Task: estimate the r²SCAN with HSE06 band edges result for a silver monovacancy in tetragonal silver tetrafluoroaurate (AgAuF<sub>4</sub>) (space group I4/mcm) (remark: further charges may be stable).
Answer: ZPL position for electron capture by a center of charge 0 1.98 eV, reorganisation energy λ for electron capture by a centre of charge 0 0.33 eV, mean energy of the phonons coupled to electron capture by a center of charge 0 38 meV, lower bound on the HR factor for electron capture at charge 0 8.6, classical electron capture barrier ΔE<sub>b</sub> (initial charge 0) 2.11 eV and peak photon energy emitted if electron capture by the 0 charge state is radiative 1.66 eV

Q: What does DFT (r2SCAN) give for orthorhombic ScSi<sub>4</sub>Sr (space group Pbam)?
A: The reflectivity (450 nm) is 49 %, the reflectivity (550 nm) is 51 %, the reflectivity (633 nm) is 55 % and the reflectivity (650 nm) is 57 %.

Q: What does DFT (r2SCAN) give for Cu2AuZn (space group P4/mmm)?
A: The bulk modulus is 149 GPa.

Task: estimate the DFT (r2SCAN) result for tetragonal La<sub>2</sub>Pd<sub>3</sub>PtSi<sub>4</sub> (space group P-4m2).
Answer: Fermi-level density of states 0.51 per eV per atom

Task: estimate the r²SCAN+rVV10 result for Ga2TeS2 (space group I41md).
Answer: bulk modulus 33 GPa

Q: What does DFT (PBEsol) give for cubic manganese aluminum (MnAl) (space group Pm-3m) (spins up-up-down-down)?
A: The volume is 12 A^3/atom.

Task: estimate the WC result for Al substituting for Ga (6-fold site) in BaIr2Ga3 (space group Cmcm) (1 in 12).
Answer: density of states N(E) averaged over approximately E<sub>F</sub> ± 0.4 eV 0.438 states/eV per atom

Task: estimate the DFT (r2SCAN) result for orthorhombic Fe<sub>4</sub>KRbS<sub>6</sub> (space group Amm2).
Answer: magnetic transition temperature (MFA) 1910 K and Curie-Weiss temperature θ<sub>CW</sub> -1570 K

Q: What does WC give for hexagonal AlPdY (space group P-62m)?
A: The volume is 19 A^3/atom.

Task: estimate the DFT (r2SCAN) result for trigonal AgSc<sub>3</sub>Zn<sub>8</sub> (space group P3m1).
Answer: Fermi-level density of states 0.56 per eV per atom

Q: What does M06-2X give for Ba2Cu2STeSe (space group No. 8) ((001) plane strained biaxially by +2%, remaining dimensions unchanged)?
A: The theoretical bandgap energy is 4.1 eV.

Q: What does DFT (r2SCAN) give for TiTa14V3C9 (space group P3)?
A: The formation energy from the elements is -0.7 eV atom⁻¹.

Q: What does DFT (r2SCAN) give for hexagonal GeN<sub>2</sub>Y<sub>3</sub> (space group P6<sub>3</sub>/mmc)?
A: The maximum ρλ over the transport axes is 158 ×10⁻¹⁶ Ω m².

Q: What does DFT (r2SCAN) give for Sc6Sb3As2Te (space group C2/m)?
A: The tellurium 5p density of states at the Fermi energy per eV per tellurium atom is 0.059.

Task: estimate the PBEsol on HSE06 bands+SOC result for positive charge carriers (holes) in orthorhombic Al<sub>2</sub>InN<sub>3</sub> (space group Cmc2<sub>1</sub>) (remark: Along at least one direction, the mobility isn't converged).
Answer: a-axis conductivity mass at 300 K 3.1 m₀, conductivity effective mass m*<sub>b</sub> (300 K) 3.0 m₀ and conductivity effective mass m*<sub>σ</sub> along c (T = 300 K) 1.2 m₀

Q: What does r²SCAN+rVV10 give for tetragonal As<sub>5</sub>Ca<sub>8</sub>P (space group I-4)?
A: The L* value is 53, the CIELAB a* is -2, the color parameter b* is -19 and the CIELAB chroma is 19.

Task: estimate the DFT (r2SCAN) result for YbNi4As2 (space group P42/mnm).
Answer: d<sub>NN</sub>(Ni–As) 2.37 Å and d<sub>NN</sub>(Yb–As) 2.86 Å

Q: What does r²SCAN+U+rVV10 give for tetragonal Br<sub>5</sub>In<sub>3</sub>Mn (space group I4/mcm)?
A: The density of states effective mass for electrons is 1.2 m₀, the 300 K effective density of conduction-band states N<sub>C</sub> is 3.4e+19 per cm³, the gap to the next-higher conduction band in the same spin channel is 0.58 eV, the hole effective mass is 0.62 m₀, the density of states effective mass of holes is 1.6 m₀ and the effective density of states in the valence band at 300 K is 4.9e+19 per cm³.

Task: estimate the r²SCAN+rVV10 result for zinc selenide (100) (F-43m) covered by cadmium tin phosphide (100) (I-42d), fit 2.
Answer: ideal work of adhesion 2.25 J m-2 and minimum distance across the interface 2.26 Å

Task: estimate the r²SCAN shifted to the HSE06 gap result for Na2BiScS4 (space group P2/m).
Answer: refractive index in the long-wavelength limit 2.56, optical permittivity ε<sub>opt</sub> 6.53, real refractive index (589 nm) 2.75, double refraction at long wavelengths 0.278, refractive-index anisotropy at 589 nm 0.382 and Abbe coefficient 9.9

Q: What does DFT (r2SCAN) give for orthorhombic AlInSr (space group Ima2)?
A: The L* value is 83, the CIELAB a* is -3, the color parameter b* is 0.00 and the CIELAB chroma is 3.

Task: estimate the hybrid DFT (HSE06) result for orthorhombic AlGd<sub>7</sub>O<sub>32</sub>V<sub>8</sub> (space group Fmm2).
Answer: theoretical bandgap energy 4.4 eV

Task: estimate the r²SCAN+rVV10 result for Pa-3 CuS2(100) on F-43m BeS(110) (remark: this method failed a lab check: work of separation).
Answer: ideal work of separation (W<sub>sep</sub>) 0.195 J m-2

Q: What does r²SCAN+U give for orthorhombic BiFeO<sub>6</sub>Pa (space group Cmm2)?
A: The Curie-Weiss temperature θ<sub>CW</sub> is -31 K.